Computed values

Compound & Symmetry & Functional & Result \\
\hline
C$_{6}$H$_{9}$Br$_{2}$IN$_{2}$ & P$\bar{1}$, no. 2 & r2SCAN+rVV10 & formation energy per atom -0.19 eV atom⁻¹ \\
V$_{3}$FeAs$_{4}$ & Pm, no. 6 & DFT-r2SCAN & magnetic moment 0.00 Bohr magnetons per atom \\